According to HSE06, ordered Rb0.5Na0.5FeI4 in P-3, trigonal has a theoretical min. direct gap of 2.36 eV and a bandgap calculated with spin–orbit coupling (SOC) of 2.15 eV.
According to HSE06, C10H12MoO2S4 in P-1 has a theoretical min. direct gap of 1.74 eV and a bandgap calculated with spin–orbit coupling (SOC) of 1.74 eV.